{"compound": "CoPt₄ intermetallic", "space_group": "I4/mmm", "method": "DFT (r2SCAN)", "enthalpy of formation [eV/atom]": -0.1}
{"compound": "NaCa₁₅Ir₈Ta₈O₄₈", "space_group": "P1", "method": "DFT (r2SCAN)", "enthalpy of formation [eV/atom]": -2.6}
{"compound": "V₂NiPt₂Pd intermetallic", "space_group": "Pmm2", "method": "DFT (PBEsol)", "enthalpy of formation [eV/atom]": -0.4}
{"compound": "Hf₁.₂₅Y₃.₇₅Ge₄", "space_group": "Pnma", "system": "randomly mixed alloy", "method": "DFT (r2SCAN)", "remark": "The cell didn't keep the structure that is given, since it was strained by 6%, so its values are those of a distorted form", "enthalpy of formation [eV/atom]": -0.9}
{"compound": "EuAlTeO6", "space_group": "P312", "method": "DFT (r2SCAN)", "enthalpy of formation [eV/atom]": -2.4}
{"compound": "sodium lithium gold oxide (NaLi₂AuO₂)", "space_group": "Pnnm", "method": "DFT (r2SCAN)", "enthalpy of formation [eV/atom]": -1.4}
{"compound": "Ge2LaNbO6", "space_group": "R3", "method": "vdW-DF2", "remark": "doubtful: it relaxed to a cell whose proportions differ from the given one's by over 8%", "enthalpy of formation [eV/atom]": -2.5}
{"compound": "PtCu₂Au intermetallic", "space_group": "P4/mmm", "method": "DFT (r2SCAN)", "enthalpy of formation [eV/atom]": -0.1}